With HSE, we obtain for the (Ca_Ga + N_O) complex in β-Ga₂O₃ (remark: Ca_Ga–N_O(+1) has rearranged away from the named sites; the host may rearrange around Ca_Ga–N_O(+1)) a binding energy for Fermi level in the middle of the gap (positive = bound) of -0.22 eV.